Ta2NbB3S2 (P3m1) by r²SCAN+rVV10 -> density ρ 8.43 g/cm^3, cohesive energy E_c 7.03 eV/atom